DFT results

Cu2ZnSnO4 (space group P-3m1, trigonal) | PBE | volume of the conventional unit cell (Z = 1): 111.1 Å³
Cs2LiV3F12 (space group R-3m, rhombohedral) | r2SCAN+U | unit cell volume (hexagonal axes): 834.3 Å³ | number of atoms in the cell: 54
La2PtTe (space group R-3m) | LDA | unit cell volume (hexagonal axes): 350.0 Å³ | number of atoms in the cell: 12
Er8MnAl7O24 (space group P-1, triclinic) | r2SCAN0 | volume of the unit cell (40 atoms): 398.4 Å³ | volume per atom: 9.960 Å³
BaSrSn2 (space group Amm2) | r2SCAN | unit-cell volume: 300.2 Å³ | number of formula units Z: 2
Rb2ZnSnS4 (space group I-4, tetragonal) | HSE06 | unit-cell volume (16 atoms): 464.6 Å³
CePdAs (space group P63/mmc) | PET-OMat-S (machine-learned potential) | volume of the unit cell (Z = 2): 129.2 Å³
In(OH)3 (space group R-3, rhombohedral) | B3LYP | cell volume V (hexagonal axes): 791.3 Å³ | number of atoms in the cell: 84
Ca3Ir2O9 (space group R-3c, rhombohedral) | r2SCAN | unit cell volume (hexagonal axes): 1002 Å³ | number of formula units Z: 6
CuMgAs (space group P63mc) | HSE06 | cell volume (Z = 2): 118.4 Å³
ZrTaSnSe6 (space group P3m1) | HSE06+D3(BJ) | volume of the unit cell: 204.9 Å³ | number of atoms in the cell: 9
Ru7Rh2Ni (space group P3m1, trigonal) | PBEsol | unit-cell volume (Z = 1): 131.2 Å³
Pd2Au2Zn (space group Fmmm, orthorhombic) | HSEsol | unit-cell volume: 302.5 Å³ | number of formula units Z: 4
ScRhAgAu (space group Pmmm, orthorhombic) | PBEsol | volume of the conventional unit cell: 64.53 Å³ | number of formula units Z: 1
TiVC (space group Pmn21) | r2SCAN+SOC | unit cell volume: 71.98 Å³ | number of formula units Z: 2
MgZn2HgSTe3 (space group Amm2, orthorhombic) | PBEsol+D3 | volume of the conventional unit cell: 449.2 Å³ | number of atoms in the cell: 16
Li2AgB (space group P3m1, trigonal) | r2SCAN | unit cell volume (8 atoms): 112.3 Å³ | volume per atom: 14.04 Å³
CdZn2BiSb (space group P-3m1, trigonal) | r2SCAN | volume of the unit cell (Z = 2): 250.6 Å³ | volume per atom: 25.06 Å³
Mn2Fe7Si3 (space group P-3m1, trigonal) | r2SCAN | volume of the conventional unit cell (12 atoms): 132.7 Å³
B1 CaSe | r2SCAN | cell volume (8 atoms): 208.8 Å³ | volume per atom: 26.10 Å³
SrSeO3 (space group Pnma, orthorhombic) | r2SCAN+rVV10 | volume of the unit cell: 299.8 Å³ | number of formula units Z: 4
MgV5O6 (space group R-3m) | r2SCAN+U | conventional cell volume (hexagonal axes, 36 atoms): 356.8 Å³ | volume per atom: 9.910 Å³
Gd2Pd4Si3Ge (space group Amm2, orthorhombic) | PBEsol | unit cell volume (20 atoms): 341.6 Å³
α-NaFeO2-type KBiSe2 | r2SCAN+rVV10 | cell volume V (hexagonal axes): 359.5 Å³ | number of atoms in the cell: 12